First-principles data

compound, symmetry, theory, result
Ba2AgZn, Amm2, r²SCAN, ⟨q_Bader⟩(Ba) 1.04 e; ⟨q_Bader⟩(Ag) -1.18 e; ⟨q_Bader⟩(Zn) -0.89 e
Nd2Co7B3, P6/mmm, r²SCAN, ⟨q_Bader⟩(Nd) 1.41 e; ⟨q_Bader⟩(Co) -0.19 e; ⟨q_Bader⟩(B) -0.51 e
Ba₂In₂Bi₂As, "C2/m, monoclinic", r²SCAN+rVV10, ⟨q_Bader⟩(Ba) 1.25 e; ⟨q_Bader⟩(In) 0.15 e; ⟨q_Bader⟩(Bi) -0.70 e; ⟨q_Bader⟩(As) -1.41 e
Bi₆O₇Cl₃F, "Pnma, orthorhombic", r²SCAN, ⟨q_Bader⟩(Bi) 1.95 e; ⟨q_Bader⟩(O) -1.24 e; ⟨q_Bader⟩(Cl) -0.75 e; ⟨q_Bader⟩(F) -0.80 e
Sr₃Rh₄Ge₄, "I4̄3m, cubic", r²SCAN, ⟨q_Bader⟩(Sr) 1.37 e; ⟨q_Bader⟩(Rh) -0.79 e; ⟨q_Bader⟩(Ge) -0.24 e
LaNiRh, "Imma, orthorhombic", r²SCAN, ⟨q_Bader⟩(La) 1.25 e; ⟨q_Bader⟩(Ni) -0.39 e; ⟨q_Bader⟩(Rh) -0.86 e
Ta₅Ga₂Sb, "Fmmm, orthorhombic", r²SCAN, ⟨q_Bader⟩(Ta) 0.60 e; ⟨q_Bader⟩(Ga) -0.93 e; ⟨q_Bader⟩(Sb) -1.15 e
Mg₂Ga₂Se₅, "P3̄m1, trigonal", r²SCAN+rVV10, ⟨q_Bader⟩(Mg) 1.68 e; ⟨q_Bader⟩(Ga) 1.08 e; ⟨q_Bader⟩(Se) -1.10 e
Y₃InO₆, "Cmc2₁, orthorhombic", r²SCAN, ⟨q_Bader⟩(Y) 2.23 e; ⟨q_Bader⟩(In) 1.78 e; ⟨q_Bader⟩(O) -1.41 e
VNi₃Pt₆, "P2₁/m, monoclinic", r²SCAN, ⟨q_Bader⟩(V) 1.36 e; ⟨q_Bader⟩(Ni) 0.44 e; ⟨q_Bader⟩(Pt) -0.45 e
Ba₂AgSn₃, "Fmmm, orthorhombic", r²SCAN, ⟨q_Bader⟩(Ba) 1.29 e; ⟨q_Bader⟩(Ag) -0.53 e; ⟨q_Bader⟩(Sn) -0.68 e
Ni2MnSe6, C2/m, r²SCAN+rVV10, ⟨q_Bader⟩(Ni) 0.51 e; ⟨q_Bader⟩(Mn) 1.14 e; ⟨q_Bader⟩(Se) -0.36 e
BaRhGe₃, "I4mm, tetragonal", r²SCAN, ⟨q_Bader⟩(Ba) 1.23 e; ⟨q_Bader⟩(Rh) -0.76 e; ⟨q_Bader⟩(Ge) -0.16 e
La₅Sn₃S, "P6₃/mcm, hexagonal", r²SCAN, ⟨q_Bader⟩(La) 1.40 e; ⟨q_Bader⟩(Sn) -1.86 e; ⟨q_Bader⟩(S) -1.41 e
V₂RuGa, "Immm, orthorhombic", r²SCAN, ⟨q_Bader⟩(V) 0.66 e; ⟨q_Bader⟩(Ru) -1.19 e; ⟨q_Bader⟩(Ga) -0.13 e
Bi₂GeS₄, "Pnma, orthorhombic", r²SCAN+rVV10, ⟨q_Bader⟩(Bi) 1.35 e; ⟨q_Bader⟩(Ge) 0.91 e; ⟨q_Bader⟩(S) -0.90 e
RhSn₄S₈, "R3̄m, rhombohedral", r²SCAN, ⟨q_Bader⟩(Rh) 0.53 e; ⟨q_Bader⟩(Sn) 1.50 e; ⟨q_Bader⟩(S) -0.82 e
Pd₁₄AgSb, "P4/mmm, tetragonal", r²SCAN, ⟨q_Bader⟩(Pd) -0.06 e; ⟨q_Bader⟩(Ag) 0.15 e; ⟨q_Bader⟩(Sb) 0.74 e
Ti₅WIr₄, "P4/mmm, tetragonal", r²SCAN, ⟨q_Bader⟩(Ti) 1.48 e; ⟨q_Bader⟩(W) -1.09 e; ⟨q_Bader⟩(Ir) -1.57 e
Sr₂Pd₃ZnAl₄, "P4̄m2, tetragonal", r²SCAN, ⟨q_Bader⟩(Sr) 1.38 e; ⟨q_Bader⟩(Pd) -2.24 e; ⟨q_Bader⟩(Zn) -0.92 e; ⟨q_Bader⟩(Al) 1.22 e
ScCo₄Ga₃, "P4/mmm, tetragonal", r²SCAN, ⟨q_Bader⟩(Sc) 1.46 e; ⟨q_Bader⟩(Co) -0.46 e; ⟨q_Bader⟩(Ga) 0.13 e
K₂Hf₃OF₁₂, "R3̄m, rhombohedral", r²SCAN, ⟨q_Bader⟩(K) 0.92 e; ⟨q_Bader⟩(Hf) 2.90 e; ⟨q_Bader⟩(O) -1.31 e; ⟨q_Bader⟩(F) -0.77 e
In₆SnBi₄, "P6̄m2, hexagonal", r²SCAN+rVV10, ⟨q_Bader⟩(In) 0.14 e; ⟨q_Bader⟩(Sn) -0.05 e; ⟨q_Bader⟩(Bi) -0.19 e
ScPd₂Ga, "Fm3̄m, cubic", r²SCAN, ⟨q_Bader⟩(Sc) 1.64 e; ⟨q_Bader⟩(Pd) -0.92 e; ⟨q_Bader⟩(Ga) 0.20 e
LiBrO4·H2O, C2/c, r²SCAN, ⟨q_Bader⟩(Li) 0.92 e; ⟨q_Bader⟩(H) 0.62 e; ⟨q_Bader⟩(Br) 2.83 e; ⟨q_Bader⟩(O) -1.00 e
K₄MnSc₃Te₈, "R3̄m, rhombohedral", r²SCAN+rVV10, ⟨q_Bader⟩(K) 0.78 e; ⟨q_Bader⟩(Mn) 1.03 e; ⟨q_Bader⟩(Sc) 1.72 e; ⟨q_Bader⟩(Te) -1.16 e
BaMgRuGa₂, "P4/mmm, tetragonal", r²SCAN, ⟨q_Bader⟩(Ba) 1.14 e; ⟨q_Bader⟩(Mg) 1.30 e; ⟨q_Bader⟩(Ru) -2.07 e; ⟨q_Bader⟩(Ga) -0.19 e
ErHCl, "R3̄m, rhombohedral", r²SCAN+rVV10, ⟨q_Bader⟩(Er) 1.63 e; ⟨q_Bader⟩(H) -0.87 e; ⟨q_Bader⟩(Cl) -0.75 e
La₁₂Rh₂Ir₅, "C2/m, monoclinic", r²SCAN, ⟨q_Bader⟩(La) 1.17 e; ⟨q_Bader⟩(Rh) -1.66 e; ⟨q_Bader⟩(Ir) -2.15 e
Y3ScIn12, P4/mmm, r²SCAN, ⟨q_Bader⟩(Y) 1.46 e; ⟨q_Bader⟩(Sc) 1.38 e; ⟨q_Bader⟩(In) -0.48 e
AgW2O2F9, P2/c, r²SCAN+rVV10, ⟨q_Bader⟩(Ag) 0.89 e; ⟨q_Bader⟩(W) 3.29 e; ⟨q_Bader⟩(O) -0.79 e; ⟨q_Bader⟩(F) -0.65 e
K9Fe2S7, P213, r²SCAN+rVV10, ⟨q_Bader⟩(K) 0.79 e; ⟨q_Bader⟩(Fe) 1.01 e; ⟨q_Bader⟩(S) -1.31 e